First-principles data

1. tetragonal ZnGaAlSe4 [I-4]: r2SCAN meta-GGA vibrational entropy at 50 K 28.7 J/(mol K), vibrational entropy at 100 K 84.0 J/(mol K), vibrational entropy at 200 K 174.3 J/(mol K), vibrational entropy at 298 K 236.6 J/(mol K), vibrational entropy at 600 K 353.5 J/(mol K), vibrational entropy at 1000 K 441.7 J/(mol K)
2. orthorhombic SrCaMgP2 [Cmc21]: r2SCAN+rVV10 vibrational entropy at 50 K 12.0 J/(mol K), vibrational entropy at 100 K 43.0 J/(mol K), vibrational entropy at 200 K 103.5 J/(mol K), vibrational entropy at 298 K 147.0 J/(mol K), vibrational entropy at 600 K 230.0 J/(mol K), vibrational entropy at 1000 K 292.5 J/(mol K)
3. tetragonal Hg3BeS4 [I-42m]: r2SCAN meta-GGA vibrational entropy at 50 K 70.4 J/(mol K), vibrational entropy at 100 K 132.0 J/(mol K), vibrational entropy at 200 K 227.2 J/(mol K), vibrational entropy at 298 K 295.2 J/(mol K), vibrational entropy at 600 K 426.4 J/(mol K), vibrational entropy at 1000 K 526.4 J/(mol K)
4. hexagonal ScGaO3 [P63cm]: r2SCAN meta-GGA vibrational entropy at 50 K 2.0 J/(mol K), vibrational entropy at 100 K 14.0 J/(mol K), vibrational entropy at 200 K 48.0 J/(mol K), vibrational entropy at 298 K 81.0 J/(mol K), vibrational entropy at 600 K 155.0 J/(mol K), vibrational entropy at 1000 K 215.5 J/(mol K)